SmV3Ni2 [P6/mmm, #191]; DFT-PBE; volume of the unit cell: 286.0 Å³; number of atoms in the cell: 18; volume per atom: 15.89 Å³
Cd2ScIn3O8 [R-3m, #166]; MACE-MPA-0+D3(BJ) (machine-learned potential); volume of the unit cell (hexagonal axes, 42 atoms): 585.4 Å³
UAsTe [I4/mmm, #139]; DFT-HSE06 (remark: doubtful); volume of the unit cell: 308.3 Å³; number of formula units Z: 4; volume per atom: 25.69 Å³
Ta2NbMo6 [C2/m, #12]; PET-OMat-S (machine-learned potential); volume of the unit cell (Z = 2): 297.3 Å³